Calculated properties

Compound, Symmetry, Method, Remark, Result
monoclinic NaLa2RuO6, No. 12, DFT-r2SCAN, not the ground state, magnetic moment 3.0 μB per formula unit
hexagonal Ti3Ni3Si2B, No. 189, DFT-r2SCAN, -, total magnetic moment 0.00 μB/formula unit
MgZn3O4, P-4m2, DFT-HSE06, -, magnetic moment per formula unit 0.00 μB
orthorhombic LiCuS, No. 72, HSEsol, -, net moment 0.00 μB/formula unit
phenacite (beryllium silicate), -, DFT-r2SCAN, -, total magnetic moment per formula unit 0.00 μB
VSnO2, R-3m, HISS, other calculations of this phase find no net moment, total spin moment 1.98 μB/formula unit
orthorhombic Ge5Si, No. 55, DFT-r2SCAN, -, total magnetic moment 0.00 μB per formula unit
delafossite LaCuO2, R-3m, DFT-r2SCAN, -, total spin moment 0.00 μB per formula unit
orthorhombic HfTi2N3, No. 71, DFT-r2SCAN, -, total spin moment per formula unit 0.00 μB
orthorhombic Cd4ZnO5, No. 36, DFT-HSE06, -, net magnetic moment 0.00 μB/formula unit
cubic TiMnFeAl, No. 216, DFT-r2SCAN, -, total spin moment per formula unit 4.09 μB
rhombohedral IrCo, No. 166, LDA (VWN), other calculations of this phase find no net moment, magnetic moment 1.26 μB per formula unit
cubic Sc2IrCu, No. 225, DFT-PBE, -, total magnetic moment 0.00 μB/formula unit
cubic RhPdCd2, No. 225, DFT-r2SCAN, -, magnetic moment 0.00 μB/formula unit
orthorhombic strontium plumbate, No. 62, DFT-PBEsol, -, total spin moment per formula unit 0.00 μB
monoclinic Ga2Ti7O6, No. 12, r2SCAN+rVV10, -, magnetic moment 0.00 μB per formula unit
monoclinic K3BP2, No. 15, HSE06+D3, -, total magnetic moment per formula unit 0.00 Bohr magnetons
cubic NaAc2FeSe6, No. 225, DFT-PBEsol, another spin order may be lower, magnetic moment per formula unit 2.43 μB
MnCoIr2, P4/mmm, DFT-r2SCAN, the magnetic order is undecided, net magnetisation 2.17 μB per formula unit
K3Pt4Au11, P6/mmm, DFT-r2SCAN, -, total spin moment 0.00 μB/formula unit
monoclinic Ta6Ir5Pt2Sn4Sb3, No. 5, DFT-r2SCAN, -, magnetic moment 0.00 μB/formula unit
trigonal BaW2O7, No. 147, r2SCAN+rVV10, -, net moment 0.00 μB/formula unit
monoclinic Sr4GaBi, No. 15, DFT-r2SCAN, -, total spin moment per formula unit 0.99 μB
MnPbTeO6, P312, MS-B86bl, not the ground state, total spin moment per formula unit 3.00 μB
trigonal Y5Mg4In17Sn4N30, No. 143, DFT-r2SCAN, -, total magnetic moment 0.00 μB per formula unit
Ca2PbMoO6, R3, DFT-r2SCAN, -, magnetic moment per formula unit 0.00 μB
orthorhombic MnZnF2Cl2, No. 65, PBEsol+U, another spin order may be lower, total spin moment 5.00 μB per formula unit
orthorhombic Mo3MnB4, No. 25, DFT-r2SCAN, -, total magnetic moment 2.73 μB/formula unit
monoclinic yttrium manganite (YMnO3), No. 11, r2SCAN+U+rVV10, -, total magnetic moment per formula unit 0.00 Bohr magnetons
rhombohedral Al12Ge, No. 148, DFT-r2SCAN, -, total magnetic moment 0.00 μB per formula unit
orthorhombic Zn3Sb2P4, No. 24, r2SCAN+rVV10, -, net moment 0.00 μB/formula unit
tetragonal Ti2Co, No. 139, DFT-r2SCAN, -, total magnetic moment 0.55 μB/formula unit